DFT results

compound & space group & system & theory & remark & result \\
\hline
K3MoO3(PO4) & C2/m & electrons & r2SCAN + spin-orbit coupling & The electrons are so heavy that they may hop rather than move in bands, which the calculation assumes & Seebeck coefficient at 600 K and a carrier concentration of 1e+18 cm⁻³ -756 μV K⁻¹; Seebeck coefficient at 600 K and a carrier concentration of 1e+19 cm⁻³ -557 μV K⁻¹; Seebeck coefficient at 600 K and a carrier concentration of 1e+20 cm⁻³ -358 μV K⁻¹; Seebeck coefficient at 600 K and a carrier concentration of 1e+21 cm⁻³ -157 μV K⁻¹ \\
Zr2TiPd4As4 & Pm & holes & r2SCAN + spin-orbit coupling & The undoped crystal's own electrons and holes change the coefficient by 10 μV/K or more up to 10²⁰ per cm³ at 300 K, up to 10²¹ at 600 K and up to 10²¹ at 900 K, and the second set's often at heavier doping and lower temperature too. Those values, of which some even have their sign reversed, hang on the overlap, and on giving electrons and holes the same relaxation time. r2SCAN can close a real gap. HSE06 gives these bands no gap & Seebeck coefficient at 600 K and a carrier concentration of 1e+18 cm⁻³ 1 μV K⁻¹; Seebeck coefficient at 600 K and a carrier concentration of 1e+19 cm⁻³ 2 μV K⁻¹; Seebeck coefficient at 600 K and a carrier concentration of 1e+20 cm⁻³ 5 μV K⁻¹; Seebeck coefficient at 600 K and a carrier concentration of 1e+21 cm⁻³ 30 μV K⁻¹ \\
Tl2HgSnTe4 & I-42m & electrons & HSE06 + spin-orbit coupling & - & Seebeck coefficient at 600 K and a carrier concentration of 1e+18 cm⁻³ -371 μV K⁻¹; Seebeck coefficient at 600 K and a carrier concentration of 1e+19 cm⁻³ -280 μV K⁻¹; Seebeck coefficient at 600 K and a carrier concentration of 1e+20 cm⁻³ -126 μV K⁻¹; Seebeck coefficient at 600 K and a carrier concentration of 1e+21 cm⁻³ -61 μV K⁻¹ \\
monoclinic PdSe2 & - & electrons & HSE06 + spin-orbit coupling & - & Seebeck coefficient at 600 K and a carrier concentration of 1e+18 cm⁻³ -568 μV K⁻¹; Seebeck coefficient at 600 K and a carrier concentration of 1e+19 cm⁻³ -405 μV K⁻¹; Seebeck coefficient at 600 K and a carrier concentration of 1e+20 cm⁻³ -214 μV K⁻¹; Seebeck coefficient at 600 K and a carrier concentration of 1e+21 cm⁻³ -70 μV K⁻¹ \\
Hf2TiNi4Sb4 & I-42m & holes & r2SCAN + spin-orbit coupling & The undoped crystal's own electrons and holes change the coefficient by 10 μV/K or more up to 10¹⁸ per cm³ at 600 K and up to 10¹⁹ at 900 K, and the second set's often at heavier doping and lower temperature too. Those values hang on the gap, and on giving electrons and holes the same relaxation time. HSE06 gives these bands a gap of 0.73 eV & Seebeck coefficient at 600 K and a carrier concentration of 1e+18 cm⁻³ 523 μV K⁻¹; Seebeck coefficient at 600 K and a carrier concentration of 1e+19 cm⁻³ 452 μV K⁻¹; Seebeck coefficient at 600 K and a carrier concentration of 1e+20 cm⁻³ 263 μV K⁻¹; Seebeck coefficient at 600 K and a carrier concentration of 1e+21 cm⁻³ 124 μV K⁻¹ \\
Cd3BeSe4 & P-43m & holes & HSE06 + spin-orbit coupling & - & Seebeck coefficient at 600 K and a carrier concentration of 1e+18 cm⁻³ 679 μV K⁻¹; Seebeck coefficient at 600 K and a carrier concentration of 1e+19 cm⁻³ 482 μV K⁻¹; Seebeck coefficient at 600 K and a carrier concentration of 1e+20 cm⁻³ 288 μV K⁻¹; Seebeck coefficient at 600 K and a carrier concentration of 1e+21 cm⁻³ 133 μV K⁻¹ \\
Tl4V2O7 & P-3m1 & electrons & HSE06 + spin-orbit coupling & - & Seebeck coefficient at 600 K and a carrier concentration of 1e+18 cm⁻³ -619 μV K⁻¹; Seebeck coefficient at 600 K and a carrier concentration of 1e+19 cm⁻³ -421 μV K⁻¹; Seebeck coefficient at 600 K and a carrier concentration of 1e+20 cm⁻³ -226 μV K⁻¹; Seebeck coefficient at 600 K and a carrier concentration of 1e+21 cm⁻³ -85 μV K⁻¹ \\
orthorhombic perovskite YInO3 & - & electrons & HSE06 + spin-orbit coupling & - & Seebeck coefficient at 600 K and a carrier concentration of 1e+18 cm⁻³ -458 μV K⁻¹; Seebeck coefficient at 600 K and a carrier concentration of 1e+19 cm⁻³ -264 μV K⁻¹; Seebeck coefficient at 600 K and a carrier concentration of 1e+20 cm⁻³ -100 μV K⁻¹ \\
NaMgSb & P4/nmm & electrons & HSE06 + spin-orbit coupling & - & Seebeck coefficient at 600 K and a carrier concentration of 1e+18 cm⁻³ -592 μV K⁻¹; Seebeck coefficient at 600 K and a carrier concentration of 1e+19 cm⁻³ -394 μV K⁻¹; Seebeck coefficient at 600 K and a carrier concentration of 1e+20 cm⁻³ -206 μV K⁻¹; Seebeck coefficient at 600 K and a carrier concentration of 1e+21 cm⁻³ -70 μV K⁻¹ \\
AgAuF4 & I4/mcm & holes & r2SCAN + spin-orbit coupling & The undoped crystal's own electrons and holes change the coefficient by 10 μV/K or more up to 10¹⁹ per cm³ at 900 K, and the second set's often at heavier doping and lower temperature too. Those values hang on the gap, and on giving electrons and holes the same relaxation time. r2SCAN usually makes a gap too narrow. HSE06 gives these bands a gap of 2.66 eV; The holes are so heavy that they may hop rather than move in bands, which the calculation assumes & Seebeck coefficient at 600 K and a carrier concentration of 1e+18 cm⁻³ 826 μV K⁻¹; Seebeck coefficient at 600 K and a carrier concentration of 1e+19 cm⁻³ 628 μV K⁻¹; Seebeck coefficient at 600 K and a carrier concentration of 1e+20 cm⁻³ 430 μV K⁻¹; Seebeck coefficient at 600 K and a carrier concentration of 1e+21 cm⁻³ 233 μV K⁻¹ \\
ZrNbO4F & P222_1 & electrons & HSE06 + spin-orbit coupling & - & Seebeck coefficient at 600 K and a carrier concentration of 1e+18 cm⁻³ -746 μV K⁻¹; Seebeck coefficient at 600 K and a carrier concentration of 1e+19 cm⁻³ -547 μV K⁻¹; Seebeck coefficient at 600 K and a carrier concentration of 1e+20 cm⁻³ -350 μV K⁻¹; Seebeck coefficient at 600 K and a carrier concentration of 1e+21 cm⁻³ -164 μV K⁻¹ \\
PbTe2 & Pa-3 & holes & r2SCAN + spin-orbit coupling & The undoped crystal's own electrons and holes change the coefficient by 10 μV/K or more up to 10¹⁹ per cm³ at 300 K, up to 10¹⁹ at 600 K and up to 10²⁰ at 900 K, and the second set's often at heavier doping and lower temperature too. Those values hang on the gap, and on giving electrons and holes the same relaxation time. r2SCAN can close a real gap. HSE06 gives these bands no gap & Seebeck coefficient at 600 K and a carrier concentration of 1e+18 cm⁻³ 33 μV K⁻¹; Seebeck coefficient at 600 K and a carrier concentration of 1e+19 cm⁻³ 62 μV K⁻¹; Seebeck coefficient at 600 K and a carrier concentration of 1e+20 cm⁻³ 86 μV K⁻¹ \\
InSbO4 & P2_1/c & holes & r2SCAN + spin-orbit coupling & - & Seebeck coefficient at 600 K and a carrier concentration of 1e+18 cm⁻³ 673 μV K⁻¹; Seebeck coefficient at 600 K and a carrier concentration of 1e+19 cm⁻³ 476 μV K⁻¹; Seebeck coefficient at 600 K and a carrier concentration of 1e+20 cm⁻³ 282 μV K⁻¹; Seebeck coefficient at 600 K and a carrier concentration of 1e+21 cm⁻³ 123 μV K⁻¹ \\
Cs2Li2TiO4 & P-1 & electrons & r2SCAN + spin-orbit coupling & - & Seebeck coefficient at 600 K and a carrier concentration of 1e+18 cm⁻³ -540 μV K⁻¹; Seebeck coefficient at 600 K and a carrier concentration of 1e+19 cm⁻³ -344 μV K⁻¹; Seebeck coefficient at 600 K and a carrier concentration of 1e+20 cm⁻³ -162 μV K⁻¹; Seebeck coefficient at 600 K and a carrier concentration of 1e+21 cm⁻³ -46 μV K⁻¹ \\
Cs2PdI2Cl4 & I4/mmm & electrons & r2SCAN + spin-orbit coupling & The undoped crystal's own electrons and holes change the coefficient by 10 μV/K or more up to 10¹⁹ per cm³ at 900 K, and the second set's often at heavier doping and lower temperature too. Those values hang on the gap, and on giving electrons and holes the same relaxation time. r2SCAN usually makes a gap too narrow. HSE06 gives these bands a gap of 1.30 eV & Seebeck coefficient at 600 K and a carrier concentration of 1e+18 cm⁻³ -580 μV K⁻¹; Seebeck coefficient at 600 K and a carrier concentration of 1e+19 cm⁻³ -390 μV K⁻¹; Seebeck coefficient at 600 K and a carrier concentration of 1e+20 cm⁻³ -208 μV K⁻¹; Seebeck coefficient at 600 K and a carrier concentration of 1e+21 cm⁻³ -51 μV K⁻¹ \\
β-AgGaO2 & - & electrons & HSE06 + spin-orbit coupling & - & Seebeck coefficient at 600 K and a carrier concentration of 1e+18 cm⁻³ -422 μV K⁻¹; Seebeck coefficient at 600 K and a carrier concentration of 1e+19 cm⁻³ -230 μV K⁻¹; Seebeck coefficient at 600 K and a carrier concentration of 1e+20 cm⁻³ -80 μV K⁻¹ \\
MgCd4O5 & I-4 & electrons & HSE06 + spin-orbit coupling & - & Seebeck coefficient at 600 K and a carrier concentration of 1e+18 cm⁻³ -395 μV K⁻¹; Seebeck coefficient at 600 K and a carrier concentration of 1e+19 cm⁻³ -206 μV K⁻¹; Seebeck coefficient at 600 K and a carrier concentration of 1e+20 cm⁻³ -69 μV K⁻¹ \\
TlCuHfSe3 & Cmcm & holes & r2SCAN + spin-orbit coupling & The undoped crystal's own electrons and holes change the coefficient by 10 μV/K or more up to 10¹⁸ per cm³ at 600 K and up to 10¹⁹ at 900 K, and the second set's often at heavier doping and lower temperature too. Those values hang on the gap, and on giving electrons and holes the same relaxation time. r2SCAN usually makes a gap too narrow. HSE06 gives these bands a gap of 1.19 eV & Seebeck coefficient at 600 K and a carrier concentration of 1e+18 cm⁻³ 538 μV K⁻¹; Seebeck coefficient at 600 K and a carrier concentration of 1e+19 cm⁻³ 374 μV K⁻¹; Seebeck coefficient at 600 K and a carrier concentration of 1e+20 cm⁻³ 180 μV K⁻¹; Seebeck coefficient at 600 K and a carrier concentration of 1e+21 cm⁻³ 47 μV K⁻¹ \\
In2Se2S & I4_1md & electrons & r2SCAN + spin-orbit coupling & - & Seebeck coefficient at 600 K and a carrier concentration of 1e+18 cm⁻³ -409 μV K⁻¹; Seebeck coefficient at 600 K and a carrier concentration of 1e+19 cm⁻³ -219 μV K⁻¹; Seebeck coefficient at 600 K and a carrier concentration of 1e+20 cm⁻³ -76 μV K⁻¹ \\
Cu3AsSe2S2 & Fmm2 & holes & r2SCAN + spin-orbit coupling & The undoped crystal's own electrons and holes change the coefficient by 10 μV/K or more up to 10²¹ per cm³ at 300 K, up to 10²¹ at 600 K and up to 10²¹ at 900 K, and the second set's often at heavier doping and lower temperature too. Those values hang on the overlap, and on giving electrons and holes the same relaxation time. r2SCAN can close a real gap & Seebeck coefficient at 600 K and a carrier concentration of 1e+18 cm⁻³ 44 μV K⁻¹; Seebeck coefficient at 600 K and a carrier concentration of 1e+19 cm⁻³ 45 μV K⁻¹; Seebeck coefficient at 600 K and a carrier concentration of 1e+20 cm⁻³ 49 μV K⁻¹; Seebeck coefficient at 600 K and a carrier concentration of 1e+21 cm⁻³ 65 μV K⁻¹ \\
smirnite (Bi2O2(TeO3)) & - & electrons & HSE06 + spin-orbit coupling & - & Seebeck coefficient at 600 K and a carrier concentration of 1e+18 cm⁻³ -568 μV K⁻¹; Seebeck coefficient at 600 K and a carrier concentration of 1e+19 cm⁻³ -370 μV K⁻¹; Seebeck coefficient at 600 K and a carrier concentration of 1e+20 cm⁻³ -177 μV K⁻¹; Seebeck coefficient at 600 K and a carrier concentration of 1e+21 cm⁻³ -15 μV K⁻¹ \\
Ba6SnNb4O18 & R-3m & holes & r2SCAN + spin-orbit coupling & - & Seebeck coefficient at 600 K and a carrier concentration of 1e+18 cm⁻³ 805 μV K⁻¹; Seebeck coefficient at 600 K and a carrier concentration of 1e+19 cm⁻³ 606 μV K⁻¹; Seebeck coefficient at 600 K and a carrier concentration of 1e+20 cm⁻³ 408 μV K⁻¹; Seebeck coefficient at 600 K and a carrier concentration of 1e+21 cm⁻³ 207 μV K⁻¹ \\
Tb(HCO2)3 & R3m & holes & HSE & - & Seebeck coefficient at 600 K and a carrier concentration of 1e+18 cm⁻³ 837 μV K⁻¹; Seebeck coefficient at 600 K and a carrier concentration of 1e+19 cm⁻³ 638 μV K⁻¹; Seebeck coefficient at 600 K and a carrier concentration of 1e+20 cm⁻³ 440 μV K⁻¹; Seebeck coefficient at 600 K and a carrier concentration of 1e+21 cm⁻³ 240 μV K⁻¹ \\
usovite (Ba2CaMgAl2F14) & - & holes & r2SCAN + spin-orbit coupling & The holes are so heavy that they may hop rather than move in bands, which the calculation assumes & Seebeck coefficient at 600 K and a carrier concentration of 1e+18 cm⁻³ 814 μV K⁻¹; Seebeck coefficient at 600 K and a carrier concentration of 1e+19 cm⁻³ 615 μV K⁻¹; Seebeck coefficient at 600 K and a carrier concentration of 1e+20 cm⁻³ 417 μV K⁻¹; Seebeck coefficient at 600 K and a carrier concentration of 1e+21 cm⁻³ 217 μV K⁻¹ \\
NaDySe2 & R-3m & electrons & HSE & - & Seebeck coefficient at 600 K and a carrier concentration of 1e+18 cm⁻³ -610 μV K⁻¹; Seebeck coefficient at 600 K and a carrier concentration of 1e+19 cm⁻³ -413 μV K⁻¹; Seebeck coefficient at 600 K and a carrier concentration of 1e+20 cm⁻³ -222 μV K⁻¹; Seebeck coefficient at 600 K and a carrier concentration of 1e+21 cm⁻³ -76 μV K⁻¹ \\
Al2SeO6 & Pnnm & holes & HSE06 + spin-orbit coupling & - & Seebeck coefficient at 600 K and a carrier concentration of 1e+18 cm⁻³ 670 μV K⁻¹; Seebeck coefficient at 600 K and a carrier concentration of 1e+19 cm⁻³ 472 μV K⁻¹; Seebeck coefficient at 600 K and a carrier concentration of 1e+20 cm⁻³ 277 μV K⁻¹; Seebeck coefficient at 600 K and a carrier concentration of 1e+21 cm⁻³ 107 μV K⁻¹ \\
KTaB2O6 & Pmn2_1 & holes & r2SCAN + spin-orbit coupling & - & Seebeck coefficient at 600 K and a carrier concentration of 1e+18 cm⁻³ 772 μV K⁻¹; Seebeck coefficient at 600 K and a carrier concentration of 1e+19 cm⁻³ 573 μV K⁻¹; Seebeck coefficient at 600 K and a carrier concentration of 1e+20 cm⁻³ 375 μV K⁻¹; Seebeck coefficient at 600 K and a carrier concentration of 1e+21 cm⁻³ 176 μV K⁻¹ \\
CaSnN2 & R-3m & electrons & HSE06 + spin-orbit coupling & - & Seebeck coefficient at 600 K and a carrier concentration of 1e+18 cm⁻³ -380 μV K⁻¹; Seebeck coefficient at 600 K and a carrier concentration of 1e+19 cm⁻³ -192 μV K⁻¹; Seebeck coefficient at 600 K and a carrier concentration of 1e+20 cm⁻³ -61 μV K⁻¹ \\
Cs4PbCl6 & R-3c & holes & HSE06 + spin-orbit coupling & The holes are so heavy that they may hop rather than move in bands, which the calculation assumes & Seebeck coefficient at 600 K and a carrier concentration of 1e+18 cm⁻³ 760 μV K⁻¹; Seebeck coefficient at 600 K and a carrier concentration of 1e+19 cm⁻³ 562 μV K⁻¹; Seebeck coefficient at 600 K and a carrier concentration of 1e+20 cm⁻³ 362 μV K⁻¹; Seebeck coefficient at 600 K and a carrier concentration of 1e+21 cm⁻³ 153 μV K⁻¹ \\
InAlSb2 & R3m & electrons & r2SCAN + spin-orbit coupling & The undoped crystal's own electrons and holes change the coefficient by 10 μV/K or more up to 10¹⁸ per cm³ at 900 K, and the second set's often at heavier doping and lower temperature too. Those values hang on the gap, and on giving electrons and holes the same relaxation time. r2SCAN usually makes a gap too narrow. HSE06 gives these bands a gap of 0.91 eV & Seebeck coefficient at 600 K and a carrier concentration of 1e+18 cm⁻³ -508 μV K⁻¹; Seebeck coefficient at 600 K and a carrier concentration of 1e+19 cm⁻³ -317 μV K⁻¹; Seebeck coefficient at 600 K and a carrier concentration of 1e+20 cm⁻³ -156 μV K⁻¹; Seebeck coefficient at 600 K and a carrier concentration of 1e+21 cm⁻³ -68 μV K⁻¹ \\
double perovskite Ca3WO6 & - & electrons & HSE06 + spin-orbit coupling & - & Seebeck coefficient at 600 K and a carrier concentration of 1e+18 cm⁻³ -678 μV K⁻¹; Seebeck coefficient at 600 K and a carrier concentration of 1e+19 cm⁻³ -481 μV K⁻¹; Seebeck coefficient at 600 K and a carrier concentration of 1e+20 cm⁻³ -292 μV K⁻¹; Seebeck coefficient at 600 K and a carrier concentration of 1e+21 cm⁻³ -140 μV K⁻¹ \\
Pb3SnTe4 & Pm-3m & holes & HSE06 + spin-orbit coupling & - & Seebeck coefficient at 600 K and a carrier concentration of 1e+18 cm⁻³ -30 μV K⁻¹; Seebeck coefficient at 600 K and a carrier concentration of 1e+19 cm⁻³ 13 μV K⁻¹; Seebeck coefficient at 600 K and a carrier concentration of 1e+20 cm⁻³ 129 μV K⁻¹; Seebeck coefficient at 600 K and a carrier concentration of 1e+21 cm⁻³ 76 μV K⁻¹ \\